DFT results

r²SCAN gives chromium cobalt arsenide (Cr3CoAs4) [No. 10] a volume of 15.9 Å³ per atom.
PBEsol predicts that ZrTi3Nb2Sb2 [I4mm] has a volume of 18.3 Å³ per atom.
r²SCAN gives intermetallic Sc4Hf4Zr [No. 12] a volume of 23.3 Å³ per atom.
PET-MAD-S 1.6 (machine-learned potential) predicts that Hf2Pt2GaBi [I-42d] has a volume of 21.0 Å³ per atom.
r²SCAN predicts that Sr2Ca2Zn [I4/mmm] has a volume of 39.9 Å³ per atom.
PBEsol predicts that intermetallic UCo2Ni2In [No. 44] has a volume of 13.6 Å³ per atom.
r²SCAN predicts that intermetallic Pd8Cu2Al [No. 12] has a volume of 14.2 Å³ per atom.
HSE06 predicts that nickel copper telluride (NiCuTe) [No. 129] has a volume of 16.0 Å³ per atom.
r²SCAN+rVV10 gives potassium cerium selenide (K2Ce2Se5) [No. 64] a volume of 28.1 Å³ per atom.
r²SCAN0 gives La3S3Se2TeTl3 [No. 8] a volume of 31.9 Å³ per atom.
r²SCAN+SOC gives Ta4NbWC3 [P3m1] a volume of 13.6 Å³ per atom.
r²SCAN+rVV10 predicts that LaSTe [No. 129] has a volume of 27.0 Å³ per atom.